Computed values

* trigonal Cs2La2SSe3 in P3m1: PBEsol volume of the unit cell 271.5 Å³, number of formula units Z 1
* triclinic C16H4I4N4 in P-1: rVV10 unit cell volume (Z = 1) 415.5 Å³
* cubic C5Si3 in P-43m: GFN1-xTB (tight binding) cell volume (8 atoms) 77.22 Å³
* orthorhombic MnN3Zr2 in Immm: r2SCAN unit-cell volume (12 atoms) 132.8 Å³, volume per atom 11.07 Å³
* rhombohedral Ge4SeSnTe4 in R3m: rev-vdW-DF2 unit cell volume (hexagonal axes, 30 atoms) 827.4 Å³
* rutile-type O2W: PBEsol cell volume 66.02 Å³, number of formula units Z 2
* tetragonal AlMnZn6 in P4/mmm: r2SCAN unit-cell volume (Z = 1) 115.1 Å³
* monoclinic CGe6Si6Ta in Cm: r2SCAN unit cell volume 555.6 Å³, number of atoms in the cell 28, volume per atom 19.84 Å³
* Ti5SnSi2 in I4/mcm: r2SCAN cell volume V 532.5 Å³, number of formula units Z 4
* rhombohedral KO3RbSn2 in R-3m: SevenNet-0 (machine-learned potential) conventional cell volume (hexagonal axes, Z = 3) 491.1 Å³, volume per atom 23.39 Å³
* monoclinic AsNOSi2 in P2_1: LDA unit-cell volume 150.7 Å³, number of formula units Z 2
* tetragonal AuInSnTe4 in I-4: r2SCAN unit-cell volume 484.3 Å³, number of atoms in the cell 14